{"formula": "glassy WO3", "case": "O-site S, mean over sites", "xc": "HSE06", "remark": "this method missed its lab check; a learned potential made the glass; only 3 of 6 sites gave a value", "vertical level position in the gap measured from E_V, charge change -1 to 0 [eV]": 2.54, "E_CBM − ε_vert(-1→0) [eV]": 1.17}
{"formula": "ErFe4Ge2", "sg": "P42/mnm", "xc": "r2SCAN", "volumetric mass density [g/cm³]": 8.49}
{"formula": "Pa6BCl15", "sg": "Im-3m", "xc": "r²SCAN+rVV10", "mean Bader atomic volume of protactinium [Å³]": 21.2, "mean Bader atomic volume of boron [Å³]": 16.8, "mean Bader atomic volume of chlorine [Å³]": 31.2}
{"formula": "BiScCr2O6", "sg": "R3, no. 146", "xc": "r²SCAN+U and HSE06", "remark": "signs depend on the cell's orientation", "e11 component of the piezoelectric stress tensor [C m⁻²]": 0.11, "e14 component of the piezoelectric stress tensor [C m⁻²]": -0.16, "e15 component of the piezoelectric stress tensor [C m⁻²]": 0.03, "e22 component of the piezoelectric stress tensor [C m⁻²]": 0.17, "e31 component of the piezoelectric stress tensor [C m⁻²]": -0.79, "e33 component of the piezoelectric stress tensor [C m⁻²]": -2.04}
{"formula": "PbCuCoF6", "sg": "C2/c", "xc": "r²SCAN+U shifted to the HSE06 gap", "static index of refraction (electronic only)": 1.61, "ε_∞": 2.59, "optical constant n at 589 nm": 1.63, "zero-frequency electronic birefringence Δn(0)": 0.038, "double refraction for 589 nm light": 0.043, "constringence": 34}
{"formula": "Pb2ZrTiO6", "sg": "Pmm2", "case": "-0.75% biaxial strain in the (001) plane", "xc": "PBEsol", "remark": "doubtful", "hole effective mass m_h* harmonically averaged over directions [mₑ]": 0.506}
{"formula": "Y6TeO12", "sg": "R-3, no. 148", "case": "Te self-interstitial", "xc": "r²SCAN with HSE06 band edges", "remark": "further charges may be stable", "ZPL position for hole capture by a center of charge +3 [eV]": 2.49, "E_rel (h⁺ capture at q = +3) [eV]": 1.72, "average phonon energy ⟨ħω⟩ for hole trapping at a defect of charge +3 [meV]": 45, "Huang–Rhys factor (lower bound) for hole capture in the +3 charge state": 38.4, "classical energy barrier for hole capture by multiphonon emission at charge +3 [eV]": 0.09}
{"formula": "Pt4GaSn", "sg": "P4/mmm, no. 123", "xc": "r2SCAN", "colour parameter L*": 80, "colour parameter a*": -1, "b* value": 2, "CIELAB chroma": 3}
{"formula": "C14H12N2O8", "sg": "P-1, no. 2", "xc": "r²SCAN+rVV10", "elastic tensor component C45 [GPa]": 16.1, "elastic tensor component C46 [GPa]": 16.1, "elastic tensor component C56 [GPa]": 7.5}
{"formula": "BaRh2Zn5", "sg": "Immm, no. 71", "xc": "r2SCAN", "R at λ = 450 nm [%]": 55, "R at λ = 550 nm [%]": 58, "R at λ = 633 nm [%]": 64, "R at λ = 650 nm [%]": 64}
{"formula": "RbNdSe2", "sg": "R-3m, no. 166", "case": "at 300 K", "xc": "r²SCAN+rVV10", "phonon thermal conductivity along the a axis [W/mK]": 3.8, "κ_L along b [W/mK]": 3.8, "phonon thermal conductivity parallel to c [W/mK]": 2.1}
{"formula": "Li2RhO2F", "sg": "P-3m1, no. 164", "xc": "SOGGA11", "E_form [eV per atom]": -1.55}
{"formula": "LaScPd2Ga2", "sg": "P-3m1, no. 164", "xc": "r2SCAN", "elastic tensor component C11 [GPa]": 172, "elastic tensor component C12 [GPa]": 97.8, "elastic tensor component C13 [GPa]": 59.0, "elastic tensor component C33 [GPa]": 109, "elastic tensor component C44 [GPa]": 5.2, "elastic tensor component C14 [GPa]": 3.1}
{"formula": "K2AgSb3O9", "sg": "Pn-3, no. 201", "case": "Ag-site Sr", "xc": "HSE06", "donor level (1+/0) above E_v [eV]": 2.86, "donor level (1+/0) below E_c [eV]": 0.05}
{"formula": "CuMn5Te8", "sg": "F-43m, no. 216", "xc": "r²SCAN + spin-orbit coupling", "total spin magnetisation (μ₀M_spin) [T]": 0.63}
{"formula": "TaNbSi", "sg": "Fmmm, no. 69", "xc": "SevenNet-l3i5 (machine-learned potential)", "Voigt–Reuss–Hill shear modulus [GPa]": 77.69, "Young's modulus (Voigt–Reuss–Hill average) [GPa]": 206.6, "Poisson's ratio ν_H in the Hill approximation": 0.330, "longitudinal sound speed in the polycrystalline material [km/s]": 5.478, "speed of sound (shear waves, polycrystal) [km/s]": 2.761, "Θ_D (elastic) [K]": 362.8}
{"formula": "Ti4GeC2S", "sg": "P-6m2, no. 187", "xc": "r2SCAN", "Ti 3d orbital occupancy per atom": 2.9, "DOS-weighted average of E − E_F over occupied Ti 3d states [eV]": -2.95, "Ge 4s orbital occupancy per atom": 1.5, "DOS-weighted average of E − E_F over occupied Ge 4s states [eV]": -8.74, "Ge 4p orbital occupancy per atom": 2.9, "DOS-weighted average of E − E_F over occupied Ge 4p states [eV]": -3.11}
{"formula": "ML ZrNCl/AuAl2 (111)", "xc": "r²SCAN+rVV10", "unrelaxed work of adhesion [J/m2]": 0.351, "equilibrium interlayer distance d_eq [Å]": 2.88, "WF of the contact [eV]": 4.35, "vacuum level with the sheet relative to that without it [eV]": 0.353}
{"formula": "Mg2Zr2Ti", "sg": "I4/mmm", "xc": "r2SCAN", "bulk modulus B [GPa]": 67}
{"formula": "AuBe5", "sg": "F-43m, no. 216", "xc": "r2SCAN", "largest phonon frequency in the Brillouin zone [cm-1]": 825, "mean vibrational frequency [cm-1]": 403, "Θ_D from the first moment of the phonon DOS [K]": 774, "largest phonon band gap [cm-1]": 127, "ZPVE [meV/atom]": 75.0, "specific isochoric heat capacity c_v at T = 298 K [J/(g K)]": 0.445}
{"formula": "Sc6P3Se2S", "sg": "C2/m, no. 12", "case": "neutral Se vacancy, Se-rich", "xc": "r2SCAN", "formation energy E_f [eV]": 4.18}
{"formula": "tetragonal Zr5Te4 (100) on cubic MgSe2 (110)", "xc": "r²SCAN+rVV10", "remark": "this method failed a lab check: work of separation", "work of interfacial separation [J/m2]": 1.46}
{"formula": "Co9Al", "sg": "P4/m", "xc": "r2SCAN", "mean atomic volume [A^3/atom]": 11.2}
{"formula": "Al2CS", "sg": "P-4m2, no. 115", "case": "C-site N", "xc": "HSE06", "donor level (1+/0) above E_v [eV]": 1.15, "donor level (1+/0) below E_c [eV]": 0.04}
{"formula": "antiperovskite Ca3SnO", "xc": "Meep, on r²SCAN with the gap of HSE06", "extinction ratio of the wire grid at 365 nm [dB]": 26.7, "wire-grid polarizer transmittance at 365 nm [%]": 66}
{"formula": "La2Pd4Zn3Ga", "sg": "P-4m2, no. 115", "xc": "r2SCAN", "remark": "metallic, and in good metals electrons carry most of the heat", "B/G ratio": 8.26, "longitudinal sound velocity [km/s]": 3.74, "v_t [km/s]": 1.21, "mean sound velocity v_m [km/s]": 1.38, "Debye temperature [K]": 152, "minimum lattice thermal conductivity [W/mK]": 0.48}
{"formula": "Ba2RuZnO6", "sg": "Fm-3m, no. 225", "case": "+2% uniaxial strain along [111], other dimensions held", "xc": "HSE06", "remark": "not the ground state; doubtful: the run may have ended in a false, metastable or unconverged electronic or spin state", "density of states N(E) averaged over approximately E_F ± 0.2 eV [states/eV per atom]": 0.315, "strain energy [meV/atom]": -1.972}
{"formula": "SnTe3", "sg": "P4/nmm, no. 129", "case": "started as P4/nmm", "xc": "vdW-DF-cx", "E_form [eV per atom]": -0.13}
{"formula": "Ti3Si5C8", "sg": "P3m1, no. 156", "case": "+2% biaxial strain in the (11-20) plane", "xc": "r2SCAN", "calculated smallest valence-to-conduction band gap at the same k-point [eV]": 0.831}
{"formula": "BaMgSiO4", "sg": "P63, no. 173", "xc": "r2SCAN", "frequency of the strongest Raman-active phonon [cm-1]": 864, "percentage of the total Raman spectral area in the strongest line": 14, "scattering efficiency per unit path length and solid angle of the strongest Raman peak [×10⁻⁹ per cm per sr]": 15, "Raman efficiency (total) [×10⁻⁹ per cm per sr]": 100, "average electronic dielectric constant": 2.80}
{"formula": "LaHfNbN3", "sg": "P21/m, no. 11", "xc": "r2SCAN", "R at λ = 450 nm [%]": 37, "R at λ = 550 nm [%]": 34, "R at λ = 633 nm [%]": 36, "R at λ = 650 nm [%]": 37}
{"formula": "TaMnRuGe", "sg": "F-43m, no. 216", "xc": "r2SCAN", "Mn–Ge nearest-neighbor distance [Å]": 2.61, "Ta–Mn nearest-neighbor distance [Å]": 2.61, "Ta–Ru nearest-neighbor distance [Å]": 2.61}